[LAK] FeCo3 (space group No. 221): cell volume V (Z = 1) = 47.12 Å³, volume per atom = 11.78 Å³
[LDA] B2 RhAl (space group Pm-3m): conventional cell volume = 25.75 Å³, number of formula units Z = 1
[r2SCAN+rVV10] Hf2O3Te (space group Pca21): volume of the unit cell = 368.6 Å³, number of atoms in the cell = 24
[PBEsol] ZnIr2Mg3Si2 (space group No. 156): unit cell volume = 127.3 Å³, number of formula units Z = 1